Calculated properties

Task: estimate the r2SCAN with HSE06 band edges result for Zn replacing C in 4H-SiC (Wyckoff position 2b at (1/3, 2/3, 0.44), growth conditions that minimize the defect formation energy) (remark: further charges may be stable).
Answer: formation energy E_f of the defect with charge -2 for a Fermi level at the top of the valence band 12.05 eV

Q: What does r2SCAN with HSE06 band edges give for a F-on-S antisite in BaCuSF [P4/nmm, tetragonal] (at the chemical potential limit most favorable to the defect) (remark: further charges may be stable)?
A: The formation energy E_f of the defect with charge +1 for a Fermi level at the top of the valence band is 0.57 eV and the formation energy E_f of the defect with charge -1 for a Fermi level at the top of the valence band is 3.35 eV.

Q: What does r2SCAN with HSE06 band edges give for P replacing Ge in ordered Ge₀.₄₃₇₅Si₀.₅₆₂₅ [Pm, monoclinic] (Wyckoff position 1b at (0.38, 0.5, 1.0), most favourable chemical potential limit for the defect) (remark: further charges may be stable)?
A: The formation energy E_f of the defect with charge +1 for a Fermi level at the top of the valence band is 0.03 eV and the formation energy E_f of the defect with charge 0 for a Fermi level at the top of the valence band is 0.99 eV.

Q: What does r2SCAN with HSE06 band edges give for P replacing S in In₆S₇ [P2₁/m, monoclinic] (crystallographic site 2e at (0.24, 0.25, 0.23), synthesis conditions most favoring the defect) (remark: further charges may be stable)?
A: The formation energy E_f of the defect with charge +3 for a Fermi level at the top of the valence band is 0.05 eV, the formation energy E_f of the defect with charge +2 for a Fermi level at the top of the valence band is 0.38 eV, the formation energy E_f of the defect with charge +1 for a Fermi level at the top of the valence band is 1.12 eV, the formation energy E_f of the defect with charge 0 for a Fermi level at the top of the valence band is 0.81 eV and the formation energy E_f of the defect with charge -1 for a Fermi level at the top of the valence band is 0.99 eV.